Q: What does DFT-r2SCAN give for CuHg₂InSe₄ (copper mercury indium selenide) (Cm)?
A: The mass density is 6.90 g/cc, the decomposition energy (negative if stable) is 24 meV atom⁻¹, the E_coh per atom is 2.55 eV/atom and the N(E_F) is 0.01 per eV per atom.

Task: estimate the DFT-r2SCAN result for intermetallic TiHg (P4/mmm).
Answer: mass density 11.09 g/cc, decomposition energy (negative if stable) -29 meV atom⁻¹, E_coh per atom 2.70 eV/atom and N(E_F) 0.67 per eV per atom

Task: estimate the DFT-r2SCAN result for PbSi6 (R-3m).
Answer: mass density 4.03 g/cc, decomposition energy (negative if stable) 32 meV atom⁻¹, E_coh per atom 4.37 eV/atom and N(E_F) 0.09 per eV per atom

Task: estimate the DFT-r2SCAN result for intermetallic ZrAuAl₂ (P4/mmm).
Answer: mass density 8.174 g/cc, average nearest-neighbor distance 2.885 Å, lattice parameter along the a axis 4.181 Å, unit cell dimension c 3.976 Å and average Al-site bond length (12 nearest neighbors) 2.909 Å

Q: What does DFT-r2SCAN give for vaterite LuBO₃ (C2/c)?
A: The mass density is 7.44 g/cc, the decomposition energy (negative if stable) is -42 meV atom⁻¹ and the E_coh per atom is 7.14 eV/atom.
Experimentally, LuBO3 (phase not stated) has a density of 6.9 g/cm³.

Q: What does DFT-r2SCAN give for FeCo2AlC (P4/mmm)?
A: The mass density is 6.82 g/cc.

Task: estimate the DFT-r2SCAN result for GaSc2Al2N5 (C2/m).
Answer: mass density 4.798 g/cc, average nearest-neighbor distance 2.083 Å, lattice parameter along the a axis 5.291 Å, unit-cell parameter b 15.02 Å, unit cell dimension c 5.290 Å and conventional unit cell angle β 110.9 degrees

Q: What does DFT-r2SCAN give for intermetallic Hf₂Pt₂GaBi (Pmn2₁)?
A: The mass density is 13.52 g/cc and the average nearest-neighbor distance is 2.653 Å.